LiRh₂In (Fm3̄m) / HSE06 hybrid DFT / formation energy -0.5 eV per atom
YBi(BO₃)₂ (R3̄), electron transport / r2SCAN + spin-orbit coupling / Seebeck coefficient (1e+18 cm⁻³ doping, 300 K) -661 μV/K / Seebeck coefficient (1e+19 cm⁻³ doping, 300 K) -463 μV/K / Seebeck coefficient (1e+20 cm⁻³ doping, 300 K) -269 μV/K / Seebeck coefficient (1e+21 cm⁻³ doping, 300 K) -104 μV/K
HfNiPtCu (I4̄m2) / r2SCAN meta-GGA / N(EF) including spin-orbit coupling 0.37 per eV per atom / cohesive energy with SOC 5.55 eV per atom
RbAgPdF₅ (Imma) / r2SCAN meta-GGA / Ag magnetic moment 0.42 μ_B / Pd magnetic moment 0.22 μ_B
Ca₃NbN₃ (Cmcm) / r2SCAN meta-GGA / effective mass of holes in the c direction 0.21 m0 / hole mass along the b-axis 26 m0
RbInAl₂Cl₈ (R3̄) / r2SCAN+rVV10 / theoretical minimum direct band gap 4.50 eV
C₁₆H₁₂CdCl₂N₄O₂ (C2/c) / r2SCAN+rVV10 / conduction-band density-of-states effective mass 6.4 m0 / CB effective density of states at 300 K 4.1e+20 cm^-3 / splitting between the lowest and second-lowest conduction bands 0.00 eV / effective hole mass 21 m0 / mh* (DOS) 16 m0 / 300 K effective density of valence-band states NV 1.6e+21 cm^-3
Hf₂N₂Se (P6₃/mmc) / MS0 / formation energy -1.8 eV per atom
ordered Sr₀.₅Ca₀.₅Sn₃ (P6̄m2) / r2SCAN meta-GGA / free-carrier plasma frequency 5.46 eV / root-mean-square Fermi velocity 8.78 ×10⁵ m/s / figure of merit ρ0λ 15.7 ×10⁻¹⁶ Ω m² / lowest Drude plasma frequency 3.88 eV / highest plasma frequency ωp in any direction 7.70 eV / best-axis ρλ 8.82 ×10⁻¹⁶ Ω m²
La3Ni2Pd2Ge4 (Immm) / r2SCAN meta-GGA / principal component of the electric field gradient at the nickel site -0.27 ×10²¹ V/m² / nickel electric field gradient (EFG) asymmetry parameter 0.33 / magnitude of the Ni quadrupole coupling constant 1.05 MHz / maximum nickel nuclear quadrupole resonance (NQR) frequency 0.532 MHz / principal component of the electric field gradient at the palladium site 17.7 ×10²¹ V/m² / palladium electric field gradient (EFG) asymmetry parameter 0.20
Sr₃Ni₂Cu₄P₆ (Immm) / r2SCAN meta-GGA / principal component of the electric field gradient at the nickel site 1.52 ×10²¹ V/m² / nickel electric field gradient (EFG) asymmetry parameter 0.17 / magnitude of the Ni quadrupole coupling constant 5.96 MHz / maximum nickel nuclear quadrupole resonance (NQR) frequency 3.00 MHz / principal component of the electric field gradient at the copper site 1.85 ×10²¹ V/m² / copper electric field gradient (EFG) asymmetry parameter 0.34
La₂Ge₂Te (R3̄m) / GGA-PBEsol / formation energy -1.1 eV per atom